Computed values

Task: estimate the r²SCAN result for YMg14Cu [Amm2].
Answer: occupation n_4d per Y atom 3.0, centre of gravity of the occupied Y 4d states with respect to the Fermi energy -1.34 eV, occupation n_3d per Cu atom 9.8 and centre of gravity of the occupied Cu 3d states with respect to the Fermi energy -2.89 eV

Task: estimate the r²SCAN result for Ca₂Ir₄Ge₃Si [P4̄m2].
Answer: occupation n_5d per Ir atom 8.2, centre of gravity of the occupied Ir 5d states with respect to the Fermi energy -3.15 eV, occupation n_4s per Ge atom 1.5, centre of gravity of the occupied Ge 4s states with respect to the Fermi energy -9.65 eV, occupation n_4p per Ge atom 3.0 and centre of gravity of the occupied Ge 4p states with respect to the Fermi energy -4.21 eV

Q: What does r²SCAN give for PdGe₁₃Si₁₇P [P1]?
A: The occupation n_3p per Si atom is 2.7, the centre of gravity of the occupied Si 3p states with respect to the Fermi energy is -4.09 eV, the occupation n_3p per P atom is 3.6 and the centre of gravity of the occupied P 3p states with respect to the Fermi energy is -4.28 eV.

Q: What does r²SCAN give for La₂PdAu₃Sn₄ [P4̄m2]?
A: The occupation n_5d per La atom is 2.1, the centre of gravity of the occupied La 5d states with respect to the Fermi energy is -2.29 eV, the occupation n_4f per La atom is 0.2, the centre of gravity of the occupied La 4f states with respect to the Fermi energy is -1.63 eV, the occupation n_4d per Pd atom is 9.3 and the centre of gravity of the occupied Pd 4d states with respect to the Fermi energy is -3.03 eV.

Q: What does r²SCAN give for LaFe₂B₂ [I4/mmm]?
A: The occupation n_2p per B atom is 2.6 and the centre of gravity of the occupied B 2p states with respect to the Fermi energy is -3.04 eV.

Q: What does r²SCAN give for Sr₂Ni₄AlGe₃ [P4̄m2]?
A: The occupation n_4p per Ge atom is 3.3 and the centre of gravity of the occupied Ge 4p states with respect to the Fermi energy is -3.02 eV.

Q: What does r²SCAN give for Ba₂In₄Sn₃Ge [P4̄m2]?
A: The occupation n_5s per Sn atom is 1.4, the centre of gravity of the occupied Sn 5s states with respect to the Fermi energy is -7.61 eV, the occupation n_5p per Sn atom is 2.9, the centre of gravity of the occupied Sn 5p states with respect to the Fermi energy is -2.94 eV, the occupation n_4s per Ge atom is 1.6 and the centre of gravity of the occupied Ge 4s states with respect to the Fermi energy is -7.98 eV.

Task: estimate the r2SCAN+U result for LaFeGe₂O₇ [P2₁/c].
Answer: occupation n_5d per La atom 1.1, occupied La 5d band centre relative to the VBM -2.79 eV, occupation n_4f per La atom 0.2, occupied La 4f band centre relative to the VBM -1.91 eV, occupation n_3d per Fe atom 5.6 and occupied Fe 3d band centre relative to the VBM -5.42 eV

Task: estimate the r²SCAN result for CaAu₁₀Bi [Pmmm].
Answer: occupation n_5d per Au atom 9.8, centre of gravity of the occupied Au 5d states with respect to the Fermi energy -4.33 eV, occupation n_6s per Bi atom 2.0, centre of gravity of the occupied Bi 6s states with respect to the Fermi energy -10.96 eV, occupation n_6p per Bi atom 3.3 and centre of gravity of the occupied Bi 6p states with respect to the Fermi energy -2.58 eV

Task: estimate the r2SCAN+rVV10 result for In₂U₃Se₆ [C2/m].
Answer: occupation n_4p per Se atom 4.4 and centre of gravity of the occupied Se 4p states with respect to the Fermi energy -3.29 eV

Task: estimate the r²SCAN result for Ti₄CuSnN₂ [P6̄m2].
Answer: occupation n_3d per Ti atom 2.8, centre of gravity of the occupied Ti 3d states with respect to the Fermi energy -2.58 eV, occupation n_3d per Cu atom 9.7, centre of gravity of the occupied Cu 3d states with respect to the Fermi energy -3.09 eV, occupation n_5s per Sn atom 1.4 and centre of gravity of the occupied Sn 5s states with respect to the Fermi energy -8.30 eV

Task: estimate the r2SCAN+rVV10 result for C₄H₂N₂O₄ [P2₁2₁2₁].
Answer: occupation n_2p per C atom 1.9, occupied C 2p band centre relative to the VBM -6.70 eV, occupation n_1s per H atom 0.5, occupied H 1s band centre relative to the VBM -7.87 eV, occupation n_2p per O atom 4.6 and occupied O 2p band centre relative to the VBM -3.49 eV

Task: estimate the r²SCAN result for ZrRh4In3 [I4/mmm].
Answer: occupation n_5p per In atom 2.1 and centre of gravity of the occupied In 5p states with respect to the Fermi energy -3.79 eV

Task: estimate the r²SCAN result for Y₂ScCu₄Si₄ [Immm].
Answer: occupation n_3p per Si atom 3.3 and centre of gravity of the occupied Si 3p states with respect to the Fermi energy -3.03 eV

Task: estimate the r²SCAN result for CaPd₃Au₂ [P6/mmm].
Answer: occupation n_4d per Pd atom 9.4, centre of gravity of the occupied Pd 4d states with respect to the Fermi energy -2.31 eV, occupation n_5d per Au atom 9.8 and centre of gravity of the occupied Au 5d states with respect to the Fermi energy -4.28 eV

Q: What does r²SCAN give for CeTcMnSi₂ [I4̄m2]?
A: The occupation n_5d per Ce atom is 2.5, the centre of gravity of the occupied Ce 5d states with respect to the Fermi energy is -2.51 eV, the occupation n_4f per Ce atom is 1.0, the centre of gravity of the occupied Ce 4f states with respect to the Fermi energy is -0.53 eV, the occupation n_4d per Tc atom is 6.3 and the centre of gravity of the occupied Tc 4d states with respect to the Fermi energy is -2.10 eV.

Q: What does r²SCAN give for Ti₄InBi [Cmmm]?
A: The occupation n_6s per Bi atom is 1.6, the centre of gravity of the occupied Bi 6s states with respect to the Fermi energy is -12.08 eV, the occupation n_6p per Bi atom is 3.6 and the centre of gravity of the occupied Bi 6p states with respect to the Fermi energy is -3.91 eV.

Task: estimate the r²SCAN result for Cr₂S₃ [R3̄c].
Answer: occupation n_3d per Cr atom 4.7, occupied Cr 3d band centre relative to the VBM -2.51 eV, occupation n_3p per S atom 4.7 and occupied S 3p band centre relative to the VBM -3.33 eV

Q: What does r2SCAN+rVV10 give for C8H8BrNO2 [P21]?
A: The occupation n_2p per C atom is 2.7, the occupied C 2p band centre relative to the VBM is -5.61 eV, the occupation n_1s per H atom is 0.6, the occupied H 1s band centre relative to the VBM is -6.50 eV, the occupation n_2p per O atom is 4.4 and the occupied O 2p band centre relative to the VBM is -4.74 eV.

Q: What does r²SCAN give for Nb₂Cr₃Si₃ [Amm2]?
A: The occupation n_4d per Nb atom is 4.4, the centre of gravity of the occupied Nb 4d states with respect to the Fermi energy is -2.53 eV, the occupation n_3d per Cr atom is 5.2, the centre of gravity of the occupied Cr 3d states with respect to the Fermi energy is -2.27 eV, the occupation n_3p per Si atom is 2.9 and the centre of gravity of the occupied Si 3p states with respect to the Fermi energy is -3.97 eV.

Q: What does r²SCAN give for Ti₃CoN [Cmcm]?
A: The occupation n_3d per Ti atom is 2.8, the centre of gravity of the occupied Ti 3d states with respect to the Fermi energy is -2.05 eV, the occupation n_3d per Co atom is 7.8, the centre of gravity of the occupied Co 3d states with respect to the Fermi energy is -2.20 eV, the occupation n_2p per N atom is 4.2 and the centre of gravity of the occupied N 2p states with respect to the Fermi energy is -5.16 eV.

Task: estimate the r²SCAN result for Pd₅Ag₂Au₅ [C2/m].
Answer: occupation n_4d per Pd atom 9.5, centre of gravity of the occupied Pd 4d states with respect to the Fermi energy -1.99 eV, occupation n_4d per Ag atom 9.8, centre of gravity of the occupied Ag 4d states with respect to the Fermi energy -4.23 eV, occupation n_5d per Au atom 9.7 and centre of gravity of the occupied Au 5d states with respect to the Fermi energy -4.01 eV

Q: What does r²SCAN give for Sc₂Pd₄GaSn [R3̄m]?
A: The occupation n_4p per Ga atom is 2.5, the centre of gravity of the occupied Ga 4p states with respect to the Fermi energy is -3.19 eV, the occupation n_5s per Sn atom is 1.4, the centre of gravity of the occupied Sn 5s states with respect to the Fermi energy is -8.17 eV, the occupation n_5p per Sn atom is 3.1 and the centre of gravity of the occupied Sn 5p states with respect to the Fermi energy is -3.40 eV.

Q: What does r²SCAN give for SrEuAg₂S₂F₂ [P4mm]?
A: The occupation n_4d per Ag atom is 9.8, the centre of gravity of the occupied Ag 4d states with respect to the Fermi energy is -5.48 eV, the occupation n_5d per Eu atom is 0.9, the centre of gravity of the occupied Eu 5d states with respect to the Fermi energy is -5.68 eV, the occupation n_4f per Eu atom is 6.9 and the centre of gravity of the occupied Eu 4f states with respect to the Fermi energy is -0.17 eV.